formula, symmetry, system, theory, result
ZrNbW4Cr2N4, I4mm, -, PBEsol+DMFT, electronic heat capacity coefficient γ 12.12 mJ/(mol K²)
NiGe2, Cmce, -, "r2SCAN, harmonic, at constant volume", harmonic heat capacity at 298 K by r2SCAN 70.8 J/(mol K)
VSn2S4Se2, C2/m, "freestanding sheet, N = 2 layers", PBEsol+DMFT, electronic heat capacity coefficient γ 32.805 mJ/(mol K²)
A15 V3Au, Pm-3n, -, r2SCAN, mean linear thermal expansion coefficient at 300 K 7.733 10⁻⁶/K; mean Grüneisen parameter at 300 K 1.704; heat capacity at constant pressure at 300 K 98.36 J/(mol K); entropy at 298.15 K 126.60 J/(mol K)
Ca5In2Sb, I4/mcm, -, r2SCAN, energy above hull 59 meV/atom; cohesive energy 2.89 eV/atom; states at Fermi level 0.68 per eV per atom; unenhanced Sommerfeld coefficient 12.80 mJ/(mol K²); density 3.61 g/cm³; formation energy with spin-orbit coupling -0.674 eV/atom
CuMn2F9, C2/m, -, r2SCAN+U, energy above hull 54 meV/atom; states at Fermi level 0.008 per eV per atom; unenhanced Sommerfeld coefficient 0.2 mJ/(mol K²); density 3.46 g/cm³
Ir4Pt6Ni2CuAu3, P1, using the Co4Pt6Ni2CuAu3 cell parameters, PBEsol+DMFT, electronic heat capacity coefficient γ 44.67 mJ/(mol K²)
CsOsIrP2, I-4m2, -, r2SCAN, energy above hull 0.0 meV/atom; cohesive energy 5.22 eV/atom; states at Fermi level 0.22 per eV per atom; unenhanced Sommerfeld coefficient 2.60 mJ/(mol K²); density 8.41 g/cm³; formation energy with spin-orbit coupling -0.648 eV/atom
Zr6Co16Al7, Fm-3m, -, r2SCAN, energy above hull 93 meV/atom; cohesive energy 5.02 eV/atom; states at Fermi level 0.69 per eV per atom; unenhanced Sommerfeld coefficient 47.3 mJ/(mol K²); density 7.00 g/cm³
Co3Si, Cmcm, -, PBEsol+DMFT, electronic heat capacity coefficient γ 43.92 mJ/(mol K²)
SrF, Fddd, -, r2SCAN, energy above hull 83 meV/atom; cohesive energy 4.43 eV/atom; states at Fermi level 0.28 per eV per atom; unenhanced Sommerfeld coefficient 1.32 mJ/(mol K²); density 3.34 g/cm³
MgGeP, R-3m, -, r2SCAN, energy above hull 96 meV/atom; cohesive energy 3.37 eV/atom; states at Fermi level 0.04 per eV per atom; unenhanced Sommerfeld coefficient 0.30 mJ/(mol K²); density 3.14 g/cm³